Ag2BrI in P4/mmm / HSE06 / unit-cell volume 107.9 Å³ / number of atoms in the cell 4
hexagonal BaCuP in P6₃/mmc / LDA / unit cell volume (6 atoms) 131.6 Å³
orthorhombic KNaThIn₂Pb₃ in Pmm2 / r2SCAN / conventional cell volume 236.1 Å³ / number of atoms in the cell 8
Dy2CO in C2/c / r2SCAN / unit cell volume (Z = 8) 485.1 Å³
tetragonal CdBeSe₂ in I4̄2d / HSE06 / cell volume V 354.6 Å³ / number of atoms in the cell 16 / volume per atom 22.16 Å³
orthorhombic Sb₂S₃ in Cmc2₁ / r2SCAN+rVV10 / conventional cell volume (40 atoms) 1014 Å³
TiCrH3 in R3m / r2SCAN / volume of the unit cell (hexagonal axes) 121.5 Å³ / number of atoms in the cell 15
orthorhombic Ti₄Ag₃Au₅ in Imm2 / r2SCAN / cell volume (24 atoms) 414.2 Å³